Computed values

* V<sub>2</sub>OF<sub>5</sub> [P1], at 600 kelvin: r2SCAN+U κ<sub>L</sub> along a 3.0 W m-1 K-1, lattice thermal conductivity κ<sub>l</sub> in the b direction 3.1 W m-1 K-1, κ<sub>lat</sub> (c axis) 3.6 W m-1 K-1